Compound  Space group  Method  Result
SrZn2F6  C2/m  GGA-PBEsol  unit cell volume (18 atoms) 263.3 Å³; volume per atom 14.63 Å³
MnLiO2  Cm  r2SCAN+U+rVV10  unit cell volume 224.2 Å³; number of formula units Z 6; volume per atom 9.340 Å³
wurtzite CdSe  P63mc  mBEEF  unit cell volume 117.3 Å³; number of atoms in the cell 4; volume per atom 29.33 Å³
Ru4MnSi3  P4/mmm  GGA-PBE  unit cell volume 102.1 Å³; number of formula units Z 1; volume per atom 12.76 Å³
Ir3W  Pm-3m  MS-B86bl  unit cell volume (Z = 1) 57.19 Å³
Pd8Fe2Ti  C2/m  r²SCAN  unit cell volume (Z = 2) 319.9 Å³
Fe15O16  P1  r2SCAN+U  unit cell volume 330.2 Å³; number of atoms in the cell 31; volume per atom 10.65 Å³
NbRuSr2O6  I4/m  GGA-PBE  unit cell volume 256.2 Å³; number of formula units Z 2
SnZn4SeTe4  P4mm  rev-vdW-DF2  unit cell volume 267.1 Å³; number of atoms in the cell 10; volume per atom 26.71 Å³
wurtzite GaSb  -  GGA-PBE  unit cell volume (Z = 2) 120.0 Å³; volume per atom 30.00 Å³
SO2  P42/mbc  HSE06+D3(BJ)  unit cell volume 335.9 Å³; number of atoms in the cell 24
HgCsBrI2  P21/m  PET-MAD-S 1.6 (machine-learned potential)  unit cell volume (Z = 2) 463.4 Å³; volume per atom 46.34 Å³